## laitakarite (Bi₄Se₃), [11-20] axis strained uniaxially by -1.2%
rVV10 results
E_strain: 0.494 meV/atom
uniaxial tensile stress (negative in compression): -0.479 GPa